Crystal  Space group  Functional  Result
Hf1 O25 V9  P-1  r²SCAN+U  volume of the unit cell 885.5 Å³; number of formula units Z 2
Nb3Pd  Cmmm  r²SCAN  volume of the conventional unit cell (8 atoms) 136.7 Å³; volume per atom 17.09 Å³